Within MACE-MPA-0 (machine-learned potential), BaPbSn2O6 (Pmm2, No. 25) is found to have a unit cell volume (10 atoms) of 145.3 Å³.